First-principles data

According to r2SCAN, a Pd₅B₂ contact to 4H-SiC(0001) has a specific interfacial energy of 1.27 J m-2.